{"formula": "Heusler Co2FeSi", "case": "Pb atom occupying a Si lattice site (Pb_Si), substituted fraction x = 1/8", "xc": "HISS", "density of states within about 0.4 eV of the Fermi level [states/eV per atom]": 0.112, "spin polarisation near the Fermi level [%]": 91.81, "net spin moment of the cell [μB]": 48, "largest spin moment on one atom [μB]": 3.388}
{"formula": "Tl4C2SeS5", "sg": "C2", "xc": "DFT-PBEsol", "hole mass (harmonic mean over directions) [m_e]": 1.171}
{"formula": "trigonal ZrVN", "sg": "P3m1", "xc": "MACE-MPA-0 (machine-learned potential)", "lowest optical phonon at the zone centre (negative if imaginary) [cm⁻¹]": 90.01}
{"formula": "trigonal TiTa5Al2C4", "sg": "P-3m1", "case": "Si atom occupying a C lattice site (Si_C) (next to 3 Ta and 3 Ti), Si doping level: 25%", "xc": "PBEsol+DMFT", "largest lasting moment of a d shell in the paramagnet [μB]": 0.080, "largest instantaneous moment of a d shell [μB]": 1.560}
{"formula": "Sr2InRuO6", "sg": "P21/c", "xc": "DFT-r2SCAN", "electron density of states mass [m_e]": 4.7, "effective density of conduction states at 300 K [per cm³]": 2.5e+20, "distance to the next conduction band of its spin [eV]": 0.01, "hole mass [m_e]": 2.9, "hole density of states mass [m_e]": 3.0, "effective density of valence states at 300 K [per cm³]": 1.3e+20}
{"formula": "trigonal ordered In0.25Ga0.75N", "sg": "P3m1", "xc": "DFT-r2SCAN", "remark": "signs depend on the cell's orientation", "ions' part of the Pockels coefficient (r13) [pm/V]": -0.66, "ions' part of the Pockels coefficient (r51) [pm/V]": -0.50, "ions' part of the Pockels coefficient (r22) [pm/V]": -0.21, "ions' part of the Pockels coefficient (r33) [pm/V]": 1.50}
{"formula": "trigonal CeAg3Sb2", "sg": "P-3m1", "xc": "DFT-r2SCAN", "largest spin moment on one atom [μB]": 0.906}
{"formula": "post-aragonite SrCO3", "sg": "Pmmn", "case": "electrons", "xc": "r²SCAN with spin–orbit coupling", "Seebeck coefficient at 300 K (doping 1e+18 per cm³) [μV/K]": -783, "Seebeck coefficient at 300 K (doping 1e+19 per cm³) [μV/K]": -585, "Seebeck coefficient at 300 K (doping 1e+20 per cm³) [μV/K]": -388, "Seebeck coefficient at 300 K (doping 1e+21 per cm³) [μV/K]": -197}
{"formula": "Co4Ga3Ge", "sg": "R3", "case": "(01-12) surface", "xc": "DFT-r2SCAN", "surface energy [J/m2]": 1.71}
{"formula": "Sr4RhSn", "sg": "C2/c", "xc": "DFT-r2SCAN", "cohesive energy [eV/atom]": 3.07, "density [g/cm³]": 4.38, "formation energy with spin-orbit coupling [eV/atom]": -0.425}
{"formula": "orthorhombic Sc3HfIr2", "sg": "Pmc2_1", "xc": "DFT-r2SCAN", "unscreened plasma energy of free electrons [eV]": 2.11, "least unscreened plasma energy over polarisations [eV]": 1.72, "lowest plasmon [eV]": 13.45, "sunlight absorbed by an opaque piece [%]": 48, "daylight through a 10 nm film [%]": 27, "width of hyperbolic range [eV]": 0.00}
{"formula": "tetragonal VIr3Al2", "sg": "P4/mmm", "xc": "DFT-r2SCAN", "nearest neighbours (Ir–Al) [Å]": 2.58, "nearest neighbours (V–Ir) [Å]": 2.68}
{"formula": "trigonal thallium(I) sulfide (Tl2S)", "sg": "P-3m1", "xc": "r²SCAN+rVV10", "shear modulus [GPa]": 9, "Young's modulus [GPa]": 23}
{"formula": "AgCoO2(0001) [P6_3/mmc]/MgB9N(0001) [R-3m] interface", "xc": "r²SCAN+rVV10", "shortest distance across [Å]": 2.21, "interface dipole [eV]": -0.777}
{"formula": "WO3", "sg": "P-421m", "case": "W 4f7/2 core level", "xc": "DFT-HSE06", "binding energy from the valence band top [eV]": 32.83}
{"formula": "tetragonal NiPdAg", "sg": "P4/nmm", "xc": "DFT-r2SCAN", "states at the Fermi level per eV per atom of its element (Ni 3d)": 0.77, "states at the Fermi level per eV per atom of its element (Pd 4d)": 0.36, "states at the Fermi level per eV per atom of its element (Ag 4d)": 0.049}
{"formula": "tetragonal SnGe2N4", "sg": "I-42d", "case": "neutral N vacancy (V_N), cell size N_atoms = 28", "xc": "DFT-HSE06", "calculated widest gap near the Fermi level [eV]": 0.930, "calculated gap between filled and empty levels [eV]": 0.636, "net spin moment of the cell [μB]": 1, "largest spin moment on one atom [μB]": 0.098}
{"formula": "PdCd", "sg": "P4/mmm", "xc": "AM05", "density of states within about 0.2 eV of the Fermi level [states/eV per atom]": 0.243, "mean Fermi velocity [10⁵ m/s]": 11.14, "Drude plasma energy (mean over directions) [eV]": 7.054, "Drude plasma energy (in the basal plane) [eV]": 6.189, "Drude plasma energy (along c) [eV]": 8.525, "resistivity times mean free path, ρλ (mean over directions) [10⁻¹⁶ Ω m²]": 11.59}
{"formula": "tetragonal MgZn2O3", "sg": "I4/mmm", "case": "under biaxial strain of +0.75% in the (001) plane", "xc": "rigid-ion Morse (force field)", "energy relative to the unstrained cell [meV/atom]": 1.057, "mean in-plane stress, positive in tension [GPa]": 2.406}
{"formula": "tetragonal Rh2CuIn", "sg": "P4/mmm", "xc": "DFT-HSE06", "calculated band gap [eV]": 0.00}
{"formula": "U4Os7Si6", "sg": "Im-3m", "xc": "DFT-r2SCAN", "volume [Å³/atom]": 16.9}
{"formula": "trigonal CaAlSnH", "sg": "P3m1", "xc": "PBEsol+D3(BJ)", "calculated smallest direct gap [eV]": 1.116}
{"formula": "MnPt6Zn5", "sg": "Cmmm", "case": "(010) surface, 18.1 Å film", "xc": "DFT-PBEsol", "remark": "not the ground state", "density of states within about 0.2 eV of the Fermi level [states/eV per atom]": 0.334, "spin polarisation near the Fermi level [%]": -7.48, "largest spin moment on one atom [μB]": 3.786}
{"formula": "triclinic AgPbAsO4", "sg": "P-1", "xc": "DFT-HSE06", "calculated least direct gap [eV]": 3.71, "calculated band gap with spin-orbit coupling [eV]": 3.29, "calculated least direct gap with spin-orbit coupling [eV]": 3.56}
{"formula": "monoclinic Ca2AgNi2V3O12", "sg": "P2_1/c", "xc": "r²SCAN+U", "density [g/cm³]": 4.33, "energy above competing phases [meV/atom]": 36}
{"formula": "orthorhombic Ba4B2ON4", "sg": "Cmce", "xc": "DFT-r2SCAN", "energy above hull [meV/atom]": 0.0, "cohesive energy [eV/atom]": 5.37, "density [g/cm³]": 5.06, "lab value": "Ba4B2ON4 (orthorhombic): density = 5.081 g/cm³ (calculated from X-ray cell)"}
{"formula": "rhombohedral La2RuAl3", "sg": "R-3m", "xc": "DFT-r2SCAN", "field gradient Vzz (La) [×10²¹ V/m²]": 7.83, "field gradient's asymmetry (La)": 0.00, "quadrupole coupling size (La) [MHz]": 39.0, "highest NQR line (La) [MHz]": 8.36, "field gradient Vzz (Ru) [×10²¹ V/m²]": 3.10, "field gradient's asymmetry (Ru)": 0.00}
{"formula": "hexagonal PrAuSn", "sg": "P6_3/mmc", "xc": "DFT-r2SCAN", "unscreened plasma energy of free electrons [eV]": 2.39, "least unscreened plasma energy over polarisations [eV]": 1.59, "lowest plasmon [eV]": 12.18, "plasmonic quality −ε1/ε2 at 633 nm": 0.17, "sunlight absorbed by an opaque piece [%]": 47, "daylight through a 10 nm film [%]": 34}
{"formula": "Cs4Cd2GaVSe8", "sg": "C2", "xc": "DFT-r2SCAN", "net moment [μB/atom]": 0.00}
{"formula": "Cu3Au-type Ni3In", "xc": "DFT-r2SCAN", "mean energy of a set of vacancies [eV]": 1.13}
{"formula": "hexagonal SnNb3S6", "sg": "P6_3/mcm", "xc": "DFT-r2SCAN", "elastic constant (C11) [GPa]": 168, "elastic constant (C12) [GPa]": 45.6, "elastic constant (C13) [GPa]": 21.4, "elastic constant (C33) [GPa]": 96.3, "elastic constant (C44) [GPa]": 29.8}
{"formula": "trigonal YGeTaO6", "sg": "P312", "case": "under biaxial strain of -3% in the (0001) plane", "xc": "WC", "calculated band gap [eV]": 3.82}